[B1WC] YWN3 [Pm], +1.2% (001) biaxial strain: theoretical band gap = 2.04 eV
[HSE06+D3] ZrTeSe4 [C2/m], +3% biaxial strain in the (100) plane, other dimensions held: theoretical band gap = 0.99 eV
[HSE06 hybrid DFT] kawazulite (Bi2Te2Se) (remark: without spin-orbit coupling): theoretical band gap = 0.92 eV [experimental value: band gap = 0.3 eV (n-type)]
[HSE06 hybrid DFT] K6Fe2O5 [Cm]: theoretical band gap = 2.76 eV
[B1WC] Mg2Pb2S3Se [Cmm2]: theoretical band gap = 1.40 eV
[r2SCAN meta-GGA] PdAuGa3 [Immm]: theoretical band gap = 0.00 eV
[HSE06+D3] Ca(H2PO4)2·H2O [P-1]: theoretical band gap = 7.55 eV
[r2SCAN meta-GGA] TlPO3 (thallium metaphosphate) [P-421c]: theoretical band gap = 3.86 eV
[HSE06 hybrid DFT] AlZn3 [R-3m] (remark: doubtful: it relaxed to a cell whose proportions differ from the given one's by over 8%): theoretical band gap = 0.00 eV
[r2SCAN+rVV10] PdSe (palladium(II) selenide) [P42/m]: theoretical band gap = 0.00 eV [experimental value: band gap = 0.2 eV (thermal gap)]
[r2SCAN+rVV10] Rb2Sn2BiAs [P3m1]: theoretical band gap = 0.22 eV
[DD-r2SCANH with spin-orbit coupling] Ga2Te3 (gallium(III) telluride) [Cc]: theoretical band gap = 1.24 eV [experimental value: Ga2Te3 (F-43m): band gap = 1.1 eV (298 K)]